Simulation summary

Crystal, Symmetry, System, Functional, Remark, Result
ScCoIrSi2, I-4m2, -, r2SCAN, "metallic, and in good metals electrons carry most of the heat", bulk/shear modulus ratio 1.87; vl 6.26 km/s; S-wave velocity VS 3.50 km/s; average elastic wave velocity vm 3.89 km/s; ΘD 474 K; minimum lattice thermal conductivity 1.2 W m-1 K-1
Nd5O4(TeO3)2Cl3, C2/m, -, r2SCAN, -, bulk/shear modulus ratio 2.15; vl 4.14 km/s; S-wave velocity VS 2.22 km/s; average elastic wave velocity vm 2.48 km/s; ΘD 279 K; minimum lattice thermal conductivity 0.68 W m-1 K-1
LiTlPuBr6, P-31c, -, r2SCAN+rVV10, -, effective DOS Nv (T = 300 K) 1.2e+19 cm⁻³; separation of the two highest valence bands in the VBM spin channel 0.30 eV; energy spacing ΔE between the α- and β-spin valence-band tops 0.15 eV
Al2Sn(BO3)2F2, I41/amd, "Sb on Sn's site, in the growth that favours it most", r2SCAN with HSE06 band edges, further charges may be stable, formation energy E_f of the defect with charge +1 for a Fermi level at the top of the valence band -1.39 eV; formation energy E_f of the defect with charge 0 for a Fermi level at the top of the valence band 2.04 eV; formation energy E_f of the defect with charge -1 for a Fermi level at the top of the valence band 5.82 eV; formation energy E_f of the defect with charge -2 for a Fermi level at the top of the valence band 10.22 eV; formation energy E_f of the defect with charge -3 for a Fermi level at the top of the valence band 15.11 eV
Ti6NbCN6, P6_3/mmc, -, r2SCAN, -, calculated density 5.80 g/cc; energy above the convex hull of competing phases 30 meV atom⁻¹; atomization energy per atom 6.79 eV per atom; D(EF) 0.37 per eV per atom
rock-salt ScS, Fm-3m, -, r2SCAN, -, bulk elastic modulus 107 GPa
CdZn4Se4S, Imm2, -, r2SCAN, signs depend on the cell's orientation, optical-phonon contribution to the Pockels tensor element r42 -0.45 pm/V; optical-phonon contribution to the Pockels tensor element r51 0.40 pm/V; optical-phonon contribution to the Pockels tensor element r13 0.33 pm/V; optical-phonon contribution to the Pockels tensor element r23 -0.37 pm/V; optical-phonon contribution to the Pockels tensor element r33 -0.01 pm/V
C15H15CuNO5, P2_1, -, r2SCAN+rVV10, -, E_f -0.31 eV per atom